First-principles data

crystal; space group; case; method; remark; result; lab value
Zr3Rh; Cmcm; -; r²SCAN; metallic, and in good metals electrons carry most of the heat; "κel at 300 K from the Wiedemann–Franz relation 8.7 W/mK; ratio of bulk modulus to shear modulus 3.37; longitudinal speed of sound 4.54 km s⁻¹; transverse sound velocity 2.09 km s⁻¹; average acoustic velocity 2.36 km s⁻¹; Debye temperature TD 255 K; lower limit of lattice thermal conductivity 0.64 W/mK"; Zr3Rh (amorphous): Debye temperature 191 K (calorimetric, low-temperature specific heat)
Y4Ni3MnO12; P-1; -; r2SCAN+U; -; incompressibility 193 GPa; -
MoCuAl2 intermetallic; #123; -; r²SCAN; metallic, and in good metals electrons carry most of the heat; "ratio of bulk modulus to shear modulus 1.68; longitudinal speed of sound 6.73 km s⁻¹; transverse sound velocity 3.88 km s⁻¹; average acoustic velocity 4.30 km s⁻¹; Debye temperature TD 532 K; lower limit of lattice thermal conductivity 1.4 W/mK"; -
LuPtSn intermetallic; #216; -; r²SCAN; -; total magnetic moment per atom 0.00 μ_B/atom; -
CsLa2Te2F3; R-3m; -; r²SCAN; -; incompressibility 45 GPa; -
Ti2CrGa5; P4/mmm; -; r²SCAN; -; "elastic shear modulus 71 GPa; Young's modulus 175 GPa"; -
CoPd12Pt3 intermetallic; #123; -; r²SCAN; -; "worst-axis resistivity scaling figure of merit ρ0 × λ 8.48 ×10⁻¹⁶ Ω m²; spin polarization of the current 5 %"; -
tetradymite Bi2Te2S; -; shear strain of +2.4% between the [11-20] and [0001] directions; r2SCAN+rVV10; -; lowest zone-centre optic mode frequency (negative when imaginary) 35.23 cm-1; -